DFT results

Calculations on Hf<sub>6</sub>ZrTiO<sub>2</sub> (P4/mmm) with PBEsol+DMFT yield an electronic heat capacity coefficient γ of 18.52 mJ/(mol K²).

Calculations on Ta2WVS8 (Pmm2) with PBEsol+DMFT yield an electronic heat capacity coefficient γ of 29.51 mJ/(mol K²).

With r2SCAN+rVV10, harmonic, we obtain for Tb<sub>5</sub>GeTe<sub>4</sub> (I4/m) a top of the phonon spectrum by r2SCAN of 202 cm⁻¹, a vibrational entropy at 298 K by r2SCAN of 435 J/(mol K), a most imaginary phonon (negative, or 0 if there is none) by r2SCAN of 0 cm⁻¹, a root-mean-square displacement of Te along one axis at 0 K by r2SCAN of 0.0367 Å, a mean frequency of Te's vibrations by r2SCAN of 117 cm⁻¹ and a mean force constant of Te by r2SCAN of 114 N/m.

Calculations on Au8Al3 with Pt on 13 of 32 Au sites with r2SCAN meta-GGA (remark: it fails the test of stability) yield a volume change on forming from the elements of -1.49 %, a heat of formation of -0.490 eV/atom and an energy above competing phases of 0.12 eV/atom.

With r2SCAN meta-GGA, we obtain for Sc<sub>4</sub>Hf<sub>3</sub>Zr<sub>2</sub> (P3m1) an energy above hull of 55 meV/atom, a cohesive energy of 5.13 eV/atom, a states at Fermi level of 0.80 per eV per atom, an unenhanced Sommerfeld coefficient of 17.01 mJ/(mol K²), a density of 7.00 g/cm³ and a formation energy with spin-orbit coupling of 0.039 eV/atom.

Calculations on Sr<sub>2</sub>Hf<sub>3</sub>O<sub>8</sub> (C2/m) with r2SCAN, harmonic yield a ratio of the lowest phonon gap's upper edge to its lower (1 if there is no gap) by r2SCAN of 1, a zero-point energy by r2SCAN of 60.5 meV per atom and a vibrational entropy at 298 K by r2SCAN of 285 J/(mol K).

With PBEsol+DMFT, we obtain for Ba<sub>2</sub>CuO<sub>3</sub> (Immm) (under uniaxial strain of +0.5% in the [001] direction) an electronic heat capacity coefficient γ of 1.998 mJ/(mol K²).

With r2SCAN meta-GGA, we obtain for Sc<sub>4</sub>InSnN<sub>2</sub> (P-6m2) an energy above hull of 40 meV/atom, a cohesive energy of 5.29 eV/atom, a states at Fermi level of 0.45 per eV per atom, an unenhanced Sommerfeld coefficient of 8.40 mJ/(mol K²), a density of 5.38 g/cm³ and a formation energy with spin-orbit coupling of -1.372 eV/atom.

Calculations on Co4Zn (I4/m) with r2SCAN meta-GGA yield an energy above hull of 63 meV/atom, a cohesive energy of 4.04 eV/atom, a states at Fermi level of 0.62 per eV per atom, an unenhanced Sommerfeld coefficient of 7.25 mJ/(mol K²) and a density of 8.89 g/cm³.

With r2SCAN+rVV10, we obtain for amorphous Si<sub>0.6</sub>Al<sub>0.25</sub>B<sub>0.15</sub>O<sub>0.86</sub>N<sub>0.62</sub> (remark: a learned potential made the glass) a vibrational entropy at 300 K of 1.42 k_B per atom and a zero-point energy of 108 meV/atom.

Calculations on CaTiPt (P4/nmm) with r2SCAN meta-GGA yield an energy above hull of 27 meV/atom, a cohesive energy of 4.94 eV/atom, a states at Fermi level of 0.81 per eV per atom, an unenhanced Sommerfeld coefficient of 5.73 mJ/(mol K²), a density of 6.91 g/cm³ and a formation energy with spin-orbit coupling of -0.792 eV/atom.

Calculations on CuAg<sub>3</sub>In (P-1) with r2SCAN meta-GGA yield an energy above hull of 64 meV/atom, a cohesive energy of 2.96 eV/atom, a states at Fermi level of 0.26 per eV per atom, an unenhanced Sommerfeld coefficient of 3.10 mJ/(mol K²) and a density of 9.78 g/cm³.